Simulation summary

monoclinic Ni-Zn-Sn-Pb compound Ni2ZnSnPb3 [Cm] / PBEsol+DMFT / Sommerfeld constant: 8.225 mJ/(mol K²)
tetragonal Pt-Au-Zn compound Pt6AuZn [P4/mmm] / r²SCAN / energy above the convex hull: 44 meV/atom / cohesive energy: 5.03 eV per atom / N(E_F): 0.83 per eV per atom / band-structure Sommerfeld coefficient γ_band: 15.68 mJ/(mol K²) / mass per unit volume: 19.46 g cm⁻³ / formation enthalpy with spin-orbit coupling: -0.148 eV per atom